DFT results

- LaAu6Al4 in P-6m2: r2SCAN elastic constant C11 177 GPa, elastic constant C12 107 GPa, elastic constant C13 86.1 GPa, elastic constant C33 178 GPa, elastic constant C44 39.6 GPa
- LaY2Bi2 in P4/mbm, tetragonal: r²SCAN+rVV10 elastic constant C11 117 GPa, elastic constant C12 40.1 GPa, elastic constant C13 27.4 GPa, elastic constant C33 105 GPa, elastic constant C44 33.4 GPa, elastic constant C66 41.5 GPa